Within r²SCAN+rVV10, C18H14BrNO2S [P-1, triclinic] is found to have a mean net atomic charge of C from Bader analysis of 0.12 e, a mean net atomic charge of H from Bader analysis of 0.06 e, a mean net atomic charge of O from Bader analysis of -1.18 e, a mean net atomic charge of N from Bader analysis of -1.33 e, a mean net atomic charge of S from Bader analysis of 0.80 e and a mean net atomic charge of Br from Bader analysis of -0.09 e.
Within r2SCAN meta-GGA, BiInSbO6 [P42nm] is found to have a mean net atomic charge of Bi from Bader analysis of 2.30 e, a mean net atomic charge of In from Bader analysis of 2.02 e, a mean net atomic charge of Sb from Bader analysis of 3.05 e and a mean net atomic charge of O from Bader analysis of -1.23 e.
Within r²SCAN+rVV10, TlScSn2Cl8 [P-1, triclinic] is found to have a mean net atomic charge of Tl from Bader analysis of 0.78 e, a mean net atomic charge of Sc from Bader analysis of 2.01 e, a mean net atomic charge of Sn from Bader analysis of 1.35 e and a mean net atomic charge of Cl from Bader analysis of -0.69 e.
Within r2SCAN meta-GGA, Ba2Ag4In3Sn [P-4m2] is found to have a mean net atomic charge of Ba from Bader analysis of 1.29 e, a mean net atomic charge of Ag from Bader analysis of -0.60 e, a mean net atomic charge of In from Bader analysis of 0.01 e and a mean net atomic charge of Sn from Bader analysis of -0.21 e.
Within r²SCAN+rVV10, Cs2GeS3 [C2/m, monoclinic] is found to have a mean net atomic charge of Cs from Bader analysis of 0.82 e, a mean net atomic charge of Ge from Bader analysis of 1.41 e and a mean net atomic charge of S from Bader analysis of -1.02 e.
Within r2SCAN meta-GGA, YIrAl [Pnma, orthorhombic] is found to have a mean net atomic charge of Y from Bader analysis of 1.68 e, a mean net atomic charge of Ir from Bader analysis of -3.26 e and a mean net atomic charge of Al from Bader analysis of 1.58 e.
Within r2SCAN meta-GGA, Y2PtZn16 [R3m, rhombohedral] is found to have a mean net atomic charge of Y from Bader analysis of 1.65 e, a mean net atomic charge of Pt from Bader analysis of -1.20 e and a mean net atomic charge of Zn from Bader analysis of -0.13 e.
Within r2SCAN meta-GGA, Ti2NiP [P2_1/m, monoclinic] is found to have a mean net atomic charge of Ti from Bader analysis of 1.40 e, a mean net atomic charge of Ni from Bader analysis of -1.22 e and a mean net atomic charge of P from Bader analysis of -1.58 e.
La2MgPt4Zn3 [P-4m2, tetragonal] was studied in r2SCAN meta-GGA, where its mean net atomic charge of La from Bader analysis equals 1.66 e, its mean net atomic charge of Mg from Bader analysis equals 1.55 e, its mean net atomic charge of Pt from Bader analysis equals -1.38 e and its mean net atomic charge of Zn from Bader analysis equals 0.21 e.
Within r2SCAN meta-GGA, Y6NiRu5 [Cmmm, orthorhombic] is found to have a mean net atomic charge of Y from Bader analysis of 1.50 e, a mean net atomic charge of Ni from Bader analysis of -1.15 e and a mean net atomic charge of Ru from Bader analysis of -1.57 e.
pyromorphite (lead chlorophosphate) was studied in r2SCAN meta-GGA, where its mean net atomic charge of Pb from Bader analysis equals 1.51 e, its mean net atomic charge of P from Bader analysis equals 3.84 e, its mean net atomic charge of O from Bader analysis equals -1.53 e and its mean net atomic charge of Cl from Bader analysis equals -0.73 e.
Within r2SCAN meta-GGA, Cs3(BF4)F2 [Cmc2_1, orthorhombic] is found to have a mean net atomic charge of Cs from Bader analysis of 0.91 e, a mean net atomic charge of B from Bader analysis of 2.52 e and a mean net atomic charge of F from Bader analysis of -0.87 e.
LaRhBi2 [C2/c, monoclinic] was studied in r²SCAN+rVV10, where its mean net atomic charge of La from Bader analysis equals 1.49 e, its mean net atomic charge of Rh from Bader analysis equals -0.87 e and its mean net atomic charge of Bi from Bader analysis equals -0.31 e.
Cs5ClF4 [C2/m, monoclinic] was studied in r²SCAN+rVV10, where its mean net atomic charge of Cs from Bader analysis equals 0.88 e, its mean net atomic charge of Cl from Bader analysis equals -0.84 e and its mean net atomic charge of F from Bader analysis equals -0.89 e.
Within r2SCAN meta-GGA, Pd2InSb [P-6m2] is found to have a mean net atomic charge of Pd from Bader analysis of -0.54 e, a mean net atomic charge of In from Bader analysis of 0.69 e and a mean net atomic charge of Sb from Bader analysis of 0.39 e.
Within r²SCAN+rVV10, RbAuHfTe3 [P2_1/m, monoclinic] is found to have a mean net atomic charge of Rb from Bader analysis of 0.78 e, a mean net atomic charge of Au from Bader analysis of -0.35 e, a mean net atomic charge of Hf from Bader analysis of 1.86 e and a mean net atomic charge of Te from Bader analysis of -0.76 e.